We ran r2SCAN+rVV10 with HSE06 band edges on a Fm-3m Au (111)/Ama2 Sr2GeSe4 (100) stack (remark: this method failed a lab check: a barrier's change between two metals on one substrate) and found that its Schottky barrier to the conduction band is 1.13 eV and its Schottky barrier to the valence band is 1.50 eV.
We ran r2SCAN+rVV10 with HSE06 band edges on a Fm-3m LaH2 (110)/P21/c La2SiO5 (010) stack (remark: this method failed a lab check: a barrier's change between two metals on one substrate) and found that its Schottky barrier to the conduction band is 1.47 eV and its Schottky barrier to the valence band is 4.78 eV.
When the Os (0001)–Ga2O3 (100) (β-gallia structure) interface is calculated with r2SCAN+rVV10 with HSE06 band edges, the Schottky barrier to the conduction band is 0.33 eV.
We ran r2SCAN with HSE06 band edges on the BePd/AlN (000-1) interface (remark: this method failed its lab check) and found that its Schottky barrier to the conduction band is 2.48 eV and its Schottky barrier to the valence band is 3.12 eV.
When Ti5Si3(0001) contact on Si0.5Ge0.5(111) with Ga at the Ge or Si site of the interface (incorporated dose: 1.88x10^14 at/cm2) is calculated with r2SCAN meta-GGA (remark: another sort of site lies lower; an idealized interface; this method failed its lab check), the electron Schottky barrier height is 0.54 eV and the hole Schottky barrier height is 0.06 eV.
We ran r2SCAN+rVV10 with HSE06 band edges on W(110) on BeAl2O4(101) (olivine structure) and found that its Schottky barrier to the conduction band is 4.11 eV.
When the Al (111)–Si3N4 (10−10) (β-silicon nitride structure) interface is calculated with r2SCAN+rVV10 with HSE06 band edges, the Schottky barrier to the conduction band is 2.60 eV.
We ran r2SCAN with HSE06 band edges on TiNi3 on ZnO(0001) (remark: this method failed its lab check) and found that its Schottky barrier to the conduction band is -1.07 eV and its Schottky barrier to the valence band is 3.57 eV.
We ran r2SCAN+rVV10 with HSE06 band edges on a Fm-3m Co2MnSi (110)/F-43m SiC (110) stack (remark: this method failed a lab check: a barrier's change between two metals on one substrate) and found that its Schottky barrier to the conduction band is 0.79 eV and its Schottky barrier to the valence band is 1.44 eV.
We ran r2SCAN+rVV10 with HSE06 band edges on the Ag (001)–BaO (001) (rock salt structure) interface and found that its Schottky barrier to the conduction band is 1.89 eV.
We ran r2SCAN with HSE06 band edges on the LaRh2/Si (110) interface (remark: this method failed its lab check) and found that its Schottky barrier to the conduction band is 0.36 eV and its Schottky barrier to the valence band is 0.76 eV.
When a P21/m Ta2Se3 (10-1)/Pnma SrCaSi (100) stack is calculated with r2SCAN+rVV10 with HSE06 band edges (remark: this method failed a lab check: a barrier's change between two metals on one substrate), the Schottky barrier to the conduction band is 0.73 eV and the Schottky barrier to the valence band is 0.11 eV.
When the Ni (001)–HfO2 (001) (baddeleyite structure) interface is calculated with r2SCAN+rVV10 with HSE06 band edges, the Schottky barrier to the conduction band is 1.87 eV. In the lab, Ni on HfO2 shows a Schottky barrier for electrons of 3.4 eV (ALD film on (100) Si, internal photoemission).
When a P6/mmm YGa2 (0001)/R-3c AlF3 (01-12) stack is calculated with r2SCAN+rVV10 with HSE06 band edges (remark: this method failed a lab check: a barrier's change between two metals on one substrate), the Schottky barrier to the conduction band is 3.07 eV and the Schottky barrier to the valence band is 7.68 eV.
We ran r2SCAN+rVV10 with HSE06 band edges on Pm-3m LaZn(110) on P63mc GaN(11-20) (remark: this method failed a lab check: a barrier's change between two metals on one substrate) and found that its Schottky barrier to the conduction band is 0.975 eV and its Schottky barrier to the valence band is 2.22 eV.
When the Au2Pb/GaN (000-1) interface is calculated with r2SCAN with HSE06 band edges (remark: this method failed its lab check), the Schottky barrier to the conduction band is 2.07 eV and the Schottky barrier to the valence band is 1.08 eV.